Simulation summary

When Co$_{3}$V$_{2}$O$_{8}$ (cobalt vanadium oxide) (Cmc2$_{1}$, #36) is calculated with r2SCAN+U and HSE06, the largest longitudinal component of the piezoelectric stress tensor in any direction is 0.08 C/m², the longitudinal piezoelectric d constant maximised over direction is 0.5 pC/N, the maximum shear piezoelectric coefficient d is 1.2 pC/N, the abs(d$_{h}$) is 0.3 pC/N, the maximum longitudinal piezoelectric voltage coefficient is 5.0 mV m/N and the largest electromechanical coupling k_t² is 0.0 %. When LaHfSbO6 (P312) is calculated with r2SCAN, the largest longitudinal component of the piezoelectric stress tensor in any direction is 0.14 C/m², the longitudinal piezoelectric d constant maximised over direction is 1.5 pC/N, the maximum shear piezoelectric coefficient d is 3.7 pC/N, the abs(d$_{h}$) is 0.0 pC/N, the maximum longitudinal piezoelectric voltage coefficient is 9.8 mV m/N and the largest electromechanical coupling k_t² is 0.1 %. When MgGa$_{2}$SnN$_{4}$ (magnesium gallium tin nitride) (I-42m, #121) is calculated with r2SCAN, the largest longitudinal component of the piezoelectric stress tensor in any direction is 0.58 C/m², the longitudinal piezoelectric d constant maximised over direction is 2.3 pC/N, the maximum shear piezoelectric coefficient d is 4.4 pC/N, the abs(d$_{h}$) is 0.0 pC/N, the maximum longitudinal piezoelectric voltage coefficient is 25.5 mV m/N and the largest electromechanical coupling k_t² is 1.1 %. When Ba2YAlS5 (Cmc21) is calculated with r2SCAN+rVV10 and r2SCAN, the largest longitudinal component of the piezoelectric stress tensor in any direction is 0.14 C/m², the longitudinal piezoelectric d constant maximised over direction is 4.7 pC/N, the maximum shear piezoelectric coefficient d is 10.2 pC/N, the abs(d$_{h}$) is 1.7 pC/N, the maximum longitudinal piezoelectric voltage coefficient is 46.6 mV m/N and the largest electromechanical coupling k_t² is 0.3 %. When CaTi$_{2}$SnO$_{6}$ (calcium titanium tin oxide) (Amm2, #38) is calculated with r2SCAN, the largest longitudinal component of the piezoelectric stress tensor in any direction is 1.79 C/m², the longitudinal piezoelectric d constant maximised over direction is 21.9 pC/N, the maximum shear piezoelectric coefficient d is 32.5 pC/N, the abs(d$_{h}$) is 17.2 pC/N, the maximum longitudinal piezoelectric voltage coefficient is 160 mV m/N and the largest electromechanical coupling k_t² is 20.1 %. When Sr$_{2}$ZnSbAs (Cmc2$_{1}$, #36) is calculated with r2SCAN+rVV10 and r2SCAN, the largest longitudinal component of the piezoelectric stress tensor in any direction is 0.55 C/m², the longitudinal piezoelectric d constant maximised over direction is 13.9 pC/N, the maximum shear piezoelectric coefficient d is 27.7 pC/N, the abs(d$_{h}$) is 0.6 pC/N, the maximum longitudinal piezoelectric voltage coefficient is 83.8 mV m/N and the largest electromechanical coupling k_t² is 2.8 %. When CsMoO$_{3}$(IO$_{3}$) (Pna2$_{1}$, #33) is calculated with r2SCAN, the largest longitudinal component of the piezoelectric stress tensor in any direction is 2.49 C/m², the longitudinal piezoelectric d constant maximised over direction is 35.2 pC/N, the maximum shear piezoelectric coefficient d is 31.7 pC/N, the abs(d$_{h}$) is 19.1 pC/N, the maximum longitudinal piezoelectric voltage coefficient is 138 mV m/N and the largest electromechanical coupling k_t² is 31.2 %. When Zn$_{3}$InAlO$_{6}$ (zinc indium aluminum oxide) (R3m, #160) is calculated with r2SCAN, the largest longitudinal component of the piezoelectric stress tensor in any direction is 0.31 C/m², the longitudinal piezoelectric d constant maximised over direction is 1.9 pC/N, the maximum shear piezoelectric coefficient d is 3.5 pC/N, the abs(d$_{h}$) is 0.2 pC/N, the maximum longitudinal piezoelectric voltage coefficient is 23.1 mV m/N and the largest electromechanical coupling k_t² is 0.4 %.